r2SCAN meta-GGA predicts that the (1 1 0) facet of rubidium samarium fluoride RbSm3F10 (Fm-3m) (F (out of 5 F) termination above 2 F, 2 Sm, 4 F (out of 5 F) and Rb2Sm2F6) (remark: 4f levels left out) has an energy of occupied surface states above the valence band maximum of 0.19 eV, an energy separation of unfilled surface states below the conduction-band bottom of 0.59 eV and an isotropic surface stress f (tensile positive) of 0.9 N/m.
r2SCAN meta-GGA gives the lanthanum manganese tin sulfide La6MnSn2S14 (P3) a shear modulus of elasticity of 28.1 GPa, a Young's modulus of 72.8 GPa, a Poisson coefficient of 0.29, a density ρ of 4.65 g/cm³, a bulk modulus of elasticity of 58.7 GPa and an A^U of 0.73.
r2SCAN meta-GGA predicts that Rb2AgNbO4 (I-4) has an E_f of -2.00 eV atom⁻¹.
r2SCAN meta-GGA predicts that the sodium protactinium sulfide Na3PaS4 (Cmmm) has a linear pressure coefficient of E_g of 7.0 meV/GPa, a calculated volume deformation potential of the band gap a_V of -0.26 eV, a calculated a_V (lowest direct gap) of -0.66 eV and a bulk modulus of elasticity of 37.5 GPa.
r2SCAN meta-GGA predicts that Ta3W2CN4 (P3m1) has a density ρ of 15.32 g/cm³, a nearest-neighbor distance averaged over all atoms of 2.196 Å, a unit-cell parameter a of 2.924 Å, a c of 14.32 Å and a ⟨d_NN⟩ (W site, 6-fold coordination) of 2.189 Å.
EAM (force field) gives sigma-Ta2Al (P42/mnm) (-0.5% uniaxial strain along [100]) a V/N of 18.1 Å³ per atom.
r²SCAN+rVV10 predicts that cubic GeTe(100) on Ba2MgWO6(100) has a work of separation of 0.96 J/m^2, a closest atomic contact across the interface of 1.93 Å and an interface dipole potential of 2.78 eV.
r2SCAN meta-GGA gives the (0 0 1) facet of NaO4I (C2/c) (8.8 Å thin film) an E_vac − E_VBM of 8.71 eV.
r2SCAN meta-GGA gives Ni3TeSe (P21/m) an E_f of -0.16 eV atom⁻¹.
r2SCAN meta-GGA gives Ga3AsSb2 (Imm2) (remark: without LO-TO splitting) a highest-frequency Γ mode without LO–TO splitting of 254 cm⁻¹.
r²SCAN+rVV10 gives GaI2 (C2/m) an E_f of -0.50 eV atom⁻¹.
r2SCAN meta-GGA gives CsCuBrF2 (Cmcm) an energy above the ground-state hull of 53 meV atom⁻¹, a cohesive energy of 3.42 eV atom⁻¹ and a density ρ of 4.81 g/cm³.
r2SCAN meta-GGA predicts that the (1 1 0) facet of Ca5Pd2Au intermetallic (I4/mcm) (Ca4Pd2 termination above Pd) has a work function Φ of 2.89 eV.
r2SCAN meta-GGA gives CuHg2AlS4 (I-4) a bulk modulus K of 71 GPa.
HSE06 hybrid DFT predicts that ordered Ba0.25Sr2.75AlO4F (P422) has a calculated E_g^SOC of 5.97 eV.
r2SCAN meta-GGA predicts that BaRuIn2Ga (P4/mmm) has a mean Ba Bader volume of 29.2 Å³, a mean Ru Bader volume of 22.8 Å³, a mean In Bader volume of 27.5 Å³ and a mean Ga Bader volume of 23.4 Å³.
r2SCAN meta-GGA gives CsPdPu2S4 (Cmcm) a calculated VBM–CBM gap of 0.00 eV.
r2SCAN meta-GGA gives Y2AlSn intermetallic (P21/m) a resistivity × MFP, worst axis of 62.6 ×10⁻¹⁶ Ω m².
r²SCAN+rVV10 gives the yttrium selenide Y5Se7 (C2/m) a density ρ of 5.37 g/cm³, a signed distance to the hull of all other phases (positive above) of 5 meV atom⁻¹, a cohesive energy of 5.57 eV atom⁻¹ and a density of states at the Fermi level of 0.13 per eV per atom.
PBEsol, at 300 K with vibrations predicts that ZrTi5N4 (C2/m) has a finite-temperature volume V at 300 K (DFT-PBEsol, vibrations included) of 11.77 Å³ per atom.
DFT (PBEsol) predicts that a neutral Mg vacancy (site 4 of 4) in Mg3Y2 (P4/mmm) (40-atom cell) has an electronic DOS in a window of about ±0.4 eV centered on the Fermi energy of 0.900 states/eV per atom.
DFT (PBEsol) predicts that Zr3Ga intermetallic (Pm-3n) has a Poisson's ratio (Voigt–Reuss–Hill average) of 0.283, a polycrystalline P-wave velocity of 5.075 km/s, a polycrystalline shear wave velocity of 2.792 km/s and a θ_D from elastic constants of 341.0 K.
r2SCAN meta-GGA predicts that Mg2Pt9Sn (P4/mmm) has an optical absorption per unit volume of a small spherical particle in water between 400 and 700 nm of 12 μm²/μm³ and an optical absorption per unit volume of a small spherical particle in water between 700 and 1350 nm of 4.4 μm²/μm³.
r²SCAN+rVV10 gives TlScGeSe3 (P21/m) an electron DOS mass m_de of 1.5 m_e, a N_c at 300 K of 4.6e+19 cm^-3, a spacing of the two lowest CBs of 0.00 eV, a valence-band hole effective mass of 0.49 m_e, a hole density-of-states effective mass of 0.80 m_e and an effective valence band density of states (300 K) of 1.8e+19 cm^-3.
r2SCAN meta-GGA predicts that the rubidium fluoride RbF3 (P212121) has a m_e*[100] of 18 m_e and an electron m* (∥ b) of 25 m_e.
HSE06 hybrid DFT predicts that the hafnium titanium carbide Hf2Ti2C (P-3m1) (same cell size and shape as Hf2Ti2O) has a minimum optical phonon frequency ω_min at the Γ point (imaginary modes negative) of 90.50 cm⁻¹.
DFT-LDA gives ordered Ba0.25Sr0.75Se0.25Te0.75 (Amm2) ((010) in-plane biaxial strain of -2%) a calculated VBM–CBM gap of 1.50 eV.
DFT (PBEsol) predicts that the copper aluminum sulfide Cu3AlS4 (I-42m) (ε_[001] = +2.25%, uniaxial) has a V/N of 17.6 Å³ per atom.
r²SCAN+U gives the (1 2 0) facet of neodymium copper oxide NdCuO3 (Pnma) a surface formation energy of 1.25 J/m^2.
r²SCAN+U predicts that the potassium iron oxide K2Fe4O7 (P-31m) has a density ρ of 4.26 g/cm³ and a signed distance to the hull of all other phases (positive above) of -5 meV atom⁻¹.
DFT (PBEsol) predicts that Ti2RuIr intermetallic (Fm-3m) has an electronic DOS in a window of about ±0.4 eV centered on the Fermi energy of 1.157 states/eV per atom.
DFT (PBEsol) gives ordered AlP0.75As0.25 (R3m) ((0001) in-plane biaxial strain of -0.5%) a minimum optical phonon frequency ω_min at the Γ point (imaginary modes negative) of 66.54 cm⁻¹, an isotropic average of the lattice thermal conductivity tensor at 300 K of 43.13 W/m-K, a 300 K lattice thermal conductivity (LTC) transverse to the c axis of 50.77 W/m-K and a κ_l,avg (300 K, no isotope scattering) of 43.13 W/m-K.